DFT results

Crystal & Symmetry & Theory & Unit-cell volume [Å³] & Number of atoms in the cell & Volume per atom [Å³] \\
\hline
monoclinic CuGa₅S₈ & C2, #5 & r2SCAN meta-GGA & 579.0 & 28 & 20.68 \\